Computed values

* AgNi₂Te₃ (P3̄m1): DFT (r2SCAN) energy above the hull (EAH) 71 meV atom⁻¹, energy of cohesion 3.28 eV/atom, density of states at the Fermi level 0.22 per eV per atom, bare Sommerfeld coefficient 3.12 mJ/(mol K²), ρ 7.60 g/cm^3, formation energy with SOC -0.111 eV/atom
* Ag₃CaMg₉ (C2/m): DFT (r2SCAN) energy above the hull (EAH) 16 meV atom⁻¹, energy of cohesion 2.14 eV/atom, density of states at the Fermi level 0.45 per eV per atom, bare Sommerfeld coefficient 13.9 mJ/(mol K²), ρ 3.43 g/cm^3
* CaAg2InS4 (I-42m): DFT (r2SCAN) energy above the hull (EAH) 72 meV atom⁻¹, energy of cohesion 3.61 eV/atom, density of states at the Fermi level 0.16 per eV per atom, bare Sommerfeld coefficient 2.96 mJ/(mol K²), ρ 4.69 g/cm^3
* CoGe₂LaRu (I4̄m2): DFT (r2SCAN) energy above the hull (EAH) 27 meV atom⁻¹, energy of cohesion 5.15 eV/atom, density of states at the Fermi level 0.57 per eV per atom, bare Sommerfeld coefficient 6.70 mJ/(mol K²), ρ 8.21 g/cm^3
* Cu₂F₃ (Imm2): DFT (r2SCAN) energy above the hull (EAH) 134 meV atom⁻¹, energy of cohesion 3.60 eV/atom, density of states at the Fermi level 0.46 per eV per atom, bare Sommerfeld coefficient 5.45 mJ/(mol K²), ρ 4.95 g/cm^3
* FeIr₃ (Pm3̄m): DFT (r2SCAN) energy above the hull (EAH) 31 meV atom⁻¹, energy of cohesion 6.59 eV/atom, density of states at the Fermi level 0.93 per eV per atom, bare Sommerfeld coefficient 8.80 mJ/(mol K²), ρ 19.05 g/cm^3, formation energy with SOC -0.088 eV/atom; vs measured: density 19.3 g/cm³ (chengdeite, X-ray density)
* CuSbSe₃Tl (P2₁/m): r2SCAN+rVV10 energy above the hull (EAH) 28 meV atom⁻¹, energy of cohesion 3.19 eV/atom, density of states at the Fermi level 0.40 per eV per atom, bare Sommerfeld coefficient 5.64 mJ/(mol K²), ρ 6.75 g/cm^3, formation energy with SOC -0.269 eV/atom
* AuNiTe₄ (P2/m): r2SCAN+rVV10 energy above the hull (EAH) 25 meV atom⁻¹, energy of cohesion 3.26 eV/atom, density of states at the Fermi level 0.50 per eV per atom, bare Sommerfeld coefficient 7.08 mJ/(mol K²), ρ 8.52 g/cm^3, formation energy with SOC -0.131 eV/atom
* Ba3Zn2In4 (C2/m): DFT (r2SCAN) energy above the hull (EAH) 41 meV atom⁻¹, energy of cohesion 2.56 eV/atom, density of states at the Fermi level 0.20 per eV per atom, bare Sommerfeld coefficient 4.23 mJ/(mol K²), ρ 5.90 g/cm^3
* Ag₂AuIn (I4/mmm): DFT (r2SCAN) energy above the hull (EAH) 27 meV atom⁻¹, energy of cohesion 3.01 eV/atom, density of states at the Fermi level 0.27 per eV per atom, bare Sommerfeld coefficient 2.56 mJ/(mol K²), ρ 11.93 g/cm^3, formation energy with SOC -0.122 eV/atom
* AuLa₂Rh (Amm2): DFT (r2SCAN) energy above the hull (EAH) 15 meV atom⁻¹, energy of cohesion 5.02 eV/atom, density of states at the Fermi level 0.60 per eV per atom, bare Sommerfeld coefficient 5.64 mJ/(mol K²), ρ 9.32 g/cm^3, formation energy with SOC -0.853 eV/atom
* Zr5GeBi3 (P63/mcm): DFT (r2SCAN) energy above the hull (EAH) 0.0 meV atom⁻¹, energy of cohesion 4.96 eV/atom, density of states at the Fermi level 0.53 per eV per atom, bare Sommerfeld coefficient 11.16 mJ/(mol K²), ρ 9.54 g/cm^3, formation energy with SOC -0.573 eV/atom